PBEsol on HSE06 bands gives n-type conduction in Ca2SnO4 in Pbam an all-valley density-of-states mass m_DOS at 300 K of 0.39 m_0, an effective density of states N_eff at 300 K of 0.60 ×10¹⁹ per cm³, a modeled Seebeck coefficient at a carrier concentration of 1 × 10¹⁸ cm⁻³ and 300 K of -320 uV/K, a calculated maximum power factor S²σ at T = 300 K of 3.4 μW/(cm K²), an ion-clamped dielectric constant of 3.60 and an εs of 12.7.